LiWSbO6 (Pbcn) / r2SCAN meta-GGA / total magnetic moment per formula unit 0.00 μB
CoU2O6 (P321) / r2SCAN+U / net magnetic moment 1.00 μB per formula unit